First-principles data

Task: estimate the DFT-r2SCAN result for cubic MgRh₂Ga intermetallic [#225].
Answer: net moment 0.00 μB/formula unit

Q: What does DFT-HSE06 give for monoclinic FeRu₅Sn₆ intermetallic [#12] (remark: another spin order may be lower)?
A: The net moment is 6.21 μB/formula unit.

Q: What does HSEsol give for cubic lanthanum iron oxide LaFeO₃ [#221] (remark: another spin order may be lower)?
A: The net moment is 5.00 μB/formula unit.

Task: estimate the DFT-r2SCAN result for monoclinic zinc zirconium niobium oxide ZnZrNb₂O₈ [#3].
Answer: net moment 0.00 μB/formula unit

Task: estimate the DFT-r2SCAN result for monoclinic Cd₄O(PO₄)₂ [#14].
Answer: net moment 0.00 μB/formula unit

Q: What does DFT-HSE06 give for Ba3ScNb3O12 [R-3m]?
A: The net moment is 0.00 μB/formula unit.

Q: What does LAK give for tetragonal CrMn₂Ni intermetallic [#123]?
A: The net moment is 9.58 μB/formula unit.

Task: estimate the DFT-PBEsol result for triclinic MnGa₂S₂Se₂ [#1] (remark: other calculations of this phase find no net moment).
Answer: net moment 5.00 μB/formula unit

Task: estimate the DFT-r2SCAN result for tetragonal lanthanum mercury sulfide La₂HgS₄ [#122].
Answer: net moment 0.00 μB/formula unit

Task: estimate the DFT-r2SCAN result for KNbO(P2O7) [P21/c].
Answer: net moment 0.00 μB/formula unit

Q: What does DFT-PBEsol give for tetragonal ScTiMn₄ intermetallic [#123] (remark: another spin order may be lower)?
A: The net moment is 1.45 μB/formula unit.

Q: What does vdW-DF2 give for orthorhombic FeCo₂Ni₄Zn intermetallic [#25] (remark: another spin order may be lower)?
A: The net moment is 7.8 μB/formula unit.

Task: estimate the DFT-r2SCAN result for monoclinic lead indium sulfide Pb₂In₂S₅ [#12].
Answer: net moment 0.00 μB/formula unit

Q: What does DFT-r2SCAN give for orthorhombic barium titanium oxide Ba₂TiO₄ [#63]?
A: The net moment is 0.00 μB/formula unit.

Q: What does DFT-r2SCAN give for rhombohedral indium titanium nitride In₂Ti₄N₅ [#166]?
A: The net moment is 0.00 μB/formula unit.

Task: estimate the DFT-r2SCAN result for ZrMnZn3Hg [R3m] (remark: another spin order may be lower).
Answer: net moment 1.92 μB/formula unit

Task: estimate the DFT-PBEsol result for Sr3TcN3 [Cmcm].
Answer: net moment 0.00 μB/formula unit

Q: What does r2SCAN+rVV10 give for cubic calcium vanadium oxide CaV₂O₄ [#227] (remark: another spin order may be lower)?
A: The net moment is 4.00 μB/formula unit.

Task: estimate the DFT-r2SCAN result for cubic aluminum sulfide Al₃S₄ [#227].
Answer: net moment 0.00 μB/formula unit

Task: estimate the DFT-r2SCAN result for orthorhombic NaGeB₃O₇ [#33].
Answer: net moment 0.00 μB/formula unit

Q: What does RPBE give for CrCl3 [C2/m]?
A: The net moment is 3.0 μB/formula unit.

Task: estimate the DFT-r2SCAN result for tetragonal Ta₈SbSe [#99].
Answer: net moment 0.00 μB/formula unit

Q: What does DFT-r2SCAN give for orthorhombic TbAl₄ intermetallic [#74] (remark: 4f moments left out)?
A: The net moment is 0.00 μB/formula unit.

Task: estimate the DFT-r2SCAN result for Zr5Pt3 [P63/mcm].
Answer: net moment 0.00 μB/formula unit

Q: What does DFT-r2SCAN give for orthorhombic silver calcium yttrium sulfide AgCa₂YS₄ [#65]?
A: The net moment is 0.00 μB/formula unit.

Q: What does DFT (LDA) give for rhombohedral VOF [#166] (remark: another spin order may be lower)?
A: The net moment is 2.00 μB/formula unit.

Task: estimate the DFT-r2SCAN result for tetragonal NaICl₄ [#124].
Answer: net moment 0.00 μB/formula unit

Task: estimate the DFT-r2SCAN result for orthorhombic Co₂NiCu intermetallic [#44] (remark: another spin order may be lower).
Answer: net moment 4.24 μB/formula unit

Q: What does DFT-r2SCAN give for orthorhombic MoCrMn intermetallic [#74]?
A: The net moment is 1.58 μB/formula unit.

Q: What does DFT-r2SCAN give for KPbBiF6 [P-6]?
A: The net moment is 0.00 μB/formula unit.

Task: estimate the DFT-r2SCAN result for cubic cesium indium fluoride CsInF₃ [#225].
Answer: net moment 0.00 μB/formula unit

Task: estimate the HSE06+D3 result for AlB2-type MnB₂ (remark: in its own antiferromagnetic order).
Answer: net moment 0.00 μB/formula unit